Simulation summary

At the r2SCAN level, the Cu 2p core level of epsilon-Cu15Si4 (reference: copper, in space group 225) shows a binding energy relative to the Fermi level of 933.34 eV, a shift in binding energy of 0.64 eV, an initial-state BE shift of 0.55 eV and a final-state part of the XPS binding energy shift of 0.09 eV.
According to r2SCAN, the Al 2p core level of G-phase Zr6Co7Al16 (reference: aluminium, in space group 225) has a binding energy relative to the Fermi level of 71.90 eV, a shift in binding energy of -0.80 eV, an initial-state BE shift of -1.10 eV and a final-state part of the XPS binding energy shift of 0.31 eV.